Computed values

[DFT (r2SCAN)] CdMgSi2As4 [I-4]: lowest q = 0 optical phonon frequency ν_opt (minus sign if imaginary) = 65.21 cm-1, directionally averaged lattice thermal conductivity κL at room temperature = 10.32 W/m·K, lattice thermal conductivity κ⊥ (normal to c) at room temperature = 10.49 W/m·K, c-axis component of the lattice thermal conductivity tensor at room temperature = 9.972 W/m·K, lattice thermal conductivity (κxx + κyy + κzz)/3 at room temperature with one isotope per element = 10.51 W/m·K
[r²SCAN+rVV10] amorphous As34S34Se32 (remark: a learned potential made the glass; this method failed its lab check; its conductivities tend to be low): thermal conductivity at 600 K from Allen-Feldman theory = 0.157 W/m·K
[DFT (r2SCAN)] Pd5LuAs [P4/mmm]: average QTAIM charge of Lu = 1.70 e, average QTAIM charge of Pd = -0.36 e, average QTAIM charge of As = 0.13 e
[HSE06 with spin–orbit coupling] C12H14O16Zn3 [P-1], free carriers (electrons) (remark: The electrons are so heavy that they may hop rather than move in bands, which the calculation assumes): Seebeck coefficient at room temperature and a carrier concentration of 1e+18 cm⁻³ = -730 μV K⁻¹, Seebeck coefficient at room temperature and a carrier concentration of 1e+19 cm⁻³ = -532 μV K⁻¹, Seebeck coefficient at room temperature and a carrier concentration of 1e+20 cm⁻³ = -333 μV K⁻¹, Seebeck coefficient at room temperature and a carrier concentration of 1e+21 cm⁻³ = -132 μV K⁻¹
[r²SCAN+rVV10] Nb3MoSe8 [Pm]: largest site-resolved magnetic moment = 0.50 Bohr magnetons, μ_0M_s = 0.00 T, magnitude of the spin polarization at the Fermi level = 0.00 %, energy advantage of parallel spin alignment over the best alternative arrangement = -5 meV per magnetic atom
[DFT (r2SCAN)] Ru2DySi2 [I4/mmm]: shear modulus of elasticity = 87 GPa, Young's modulus = 223 GPa
[DFT (r2SCAN)] Zn2SiS4 [I-42m]: mean polar LO phonon energy = 39 meV
[r²SCAN+rVV10] V2Tl4O7 [P-3m1]: shear modulus of elasticity = 17 GPa, Young's modulus = 46 GPa
[DFT (r2SCAN)] ZnCu2SiTeS3 [Cm]: average volume per atom = 19.8 Å³ per atom
[r²SCAN with HSE06 band edges] Sc/ZnSe(110) metal-semiconductor junction (remark: this method failed a lab check: a barrier's change between two contacts on one III–V crystal; this method failed a lab check: a barrier's change between two nitrides or other such compounds on Si or Ge): electron Schottky barrier = 0.36 eV, hole Schottky barrier = 1.93 eV
[r²SCAN+rVV10] Bi4Pt [C2/c]: absorption cross section per unit volume of a small sphere in water from 400 to 700 nm = 12 μm²/μm³, absorption cross section per unit volume of a small sphere in water from 700 to 1350 nm = 3.9 μm²/μm³
[r²SCAN+rVV10] GaY4Te2S [P2/m]: stiffness coefficient c44 = 58.3 GPa, stiffness coefficient c55 = 57.5 GPa, stiffness coefficient c66 = 45.0 GPa, stiffness coefficient c15 = -19.2 GPa, stiffness coefficient c25 = 20.5 GPa, stiffness coefficient c35 = 1.3 GPa